DFT results

| compound | symmetry | theory | result |
|---|---|---|---|
| cubic PbHfO3 | Pm-3m, #221 | DFT-PBE | unit-cell volume (5 atoms) 72.19 Å³ |
| GaZrS3 | P3m1, #156 | r2SCAN+rVV10 | unit cell volume (10 atoms) 225.1 Å³ |